Calculated properties

- GaCuSTe (I2₁2₁2₁): r2SCAN lowest ω_opt(Γ) (< 0 if imaginary) 60.27 cm-1, orientation-averaged linear thermal expansion coefficient αL(300 K) 9.724 ×10⁻⁶ K⁻¹, mean Gruneisen parameter ⟨γ⟩ (300 K) 1.136, Cp(300 K) 94.48 J/(mol K), standard entropy at 298.15 K 142.20 J/(mol K)
- Be₃ZnTe₄ (P6₃mc): r2SCAN, harmonic upper bound over lower bound of the lowest forbidden phonon frequency range (DFT-r2SCAN, 1 if there is none) 1.19, zero-point vibrational energy (ZPVE) from the r2SCAN meta-GGA 44.0 meV atom⁻¹, vibrational entropy S_vib at 298 K (r2SCAN) 239.2 J/(mol K)
- Ba(OH)2·3H2O (Pnma): r2SCAN+rVV10 50 K vibrational entropy 17 J/(mol K), 100 K vibrational entropy 56 J/(mol K), 200 K vibrational entropy 130 J/(mol K), 298 K vibrational entropy 190 J/(mol K), 600 K vibrational entropy 330 J/(mol K), 1000 K vibrational entropy 459 J/(mol K)
- CoNi6Zn (P4/mmm): r2SCAN energy above the hull (EAH) 5 meV atom⁻¹, cohesive energy per atom 4.33 eV/atom, total density of states (TDOS) at EF 0.69 per eV per atom, γ_bare 12.96 mJ/(mol K²), ρ_calc 9.16 g/cm³
- (10-10)-oriented Bi₂In₆Co surface (P-62m), 6.9 Å slab: PBEsol+DMFT Sommerfeld constant 17.253 mJ/(mol K²)
- Pt4Al7Sn (P-43m): r2SCAN orientation-averaged linear thermal expansion coefficient αL(300 K) 8.442 ×10⁻⁶ K⁻¹, mean Gruneisen parameter ⟨γ⟩ (300 K) 1.651, Cp(300 K) 281.3 J/(mol K), standard entropy at 298.15 K 366.6 J/(mol K)
- Pd₄B (I4₁/amd): r2SCAN energy above the hull (EAH) 78 meV atom⁻¹, cohesive energy per atom 4.69 eV/atom, total density of states (TDOS) at EF 0.32 per eV per atom, γ_bare 3.75 mJ/(mol K²), ρ_calc 10.57 g/cm³
- In₃Au₃Sr (Pmmn): r2SCAN isochoric molar heat capacity at 50 K 105.0 J/(mol K), isochoric molar heat capacity at 100 K 149.8 J/(mol K), isochoric molar heat capacity at 200 K 168.0 J/(mol K), isochoric molar heat capacity at 298 K 171.5 J/(mol K), isochoric molar heat capacity at 600 K 173.6 J/(mol K), isochoric molar heat capacity at 1000 K 174.3 J/(mol K)